Simulation summary

| Compound | Symmetry | Functional | Bulk modulus [GPa] |
|---|---|---|---|
| B2FeV2 | Immm | r²SCAN | 260 |